Calculated properties

Task: estimate the r2SCAN+D3(BJ) result for CdAt2 [P42/nmc, #137].
Answer: lowest optical phonon at the zone centre (negative if imaginary) 19.90 cm⁻¹

Task: estimate the vdW-DF3-opt2 result for LiSb3O4Cl2 [Amm2, #38].
Answer: hole mass (harmonic mean over directions) 0.900 m_e

Task: estimate the r2SCAN+rVV10 result for CaAgIn2Br5 [Cmc21, #36].
Answer: energy above hull 64 meV/atom, cohesive energy 3.19 eV/atom and density 4.68 g/cm³

Q: What does DFT (r2SCAN) give for NbNiIn [F-43m] (at 300 K)?
A: The cubic forces at classical thermal displacements percent of harmonic is 13, the four phonon percent of heat carrying phonons scattering is 4 and the tunnelling percent of conductivity is 1.

Measurements on the (110) surface of GaSb (F-43m) find a surface ionisation energy of 4.76 eV (single crystal, (110) face, photoelectric threshold) and a surface electron affinity of 4.06 eV (single crystal, (110) face, photoelectric threshold minus gap).
Q: What does r2SCAN+rVV10 give for a (110)-oriented surface of cubic gallium antimonide?
A: The surface semilocal ionisation energy is 4.60 eV and the surface semilocal electron affinity is 3.87 eV.

Task: estimate the DFT (r2SCAN) result for BaGa2TeO6 [C2/c, #15].
Answer: electron mass (at 21° from c) 1.6 m_e, electron mass (along b) 2.9 m_e and electron mass (at 5° from [101]) 5.5 m_e

Q: What does r2SCAN+rVV10 shifted to the HSE06 gap give for C4H3BrN2 [P21/c]?
A: The refractive index at 589 nm (nearly perpendicular to the ab plane) is 1.57, the refractive index at 589 nm (at 9° from a) is 1.96 and the refractive index at 589 nm (along b) is 2.04.

Task: estimate the TASK result for SiP (silicon phosphide) [P-62c, #190].
Answer: calculated excess of the least direct gap over the band gap in TASK 0.17 eV